Simulation summary

compound, symmetry, functional, unit-cell volume (8 atoms) [Å³]
Ir2NbGa, I4/mmm, DFT (r2SCAN), 120.2